Calculated properties

Q: What does AMSET without the carriers' screening of phonons (r2SCAN's bands fitted to HSE06's, with spin-orbit coupling) give for Mg2HgZnSe4 (I-42m)?
A: The POP share of the total hole scattering rate at 600 K (pure crystal) is 96 %, the ratio of the maximum p-type power factor along the best axis to the worst-axis power factor at the same carrier concentration (AMSET, 600 K) is 1.3, the (S²σ)_max for hole doping along the highest-PF axis (AMSET, T = 600 K) is 8.0 μW/(cm K²), the σ (p = 10¹⁹ cm⁻³, 600 K, AMSET) is 9 S/cm and the hole drift mobility μ computed using AMSET at a carrier density of 10¹⁹ cm⁻³ and 600 K is 6 cm2/V·s.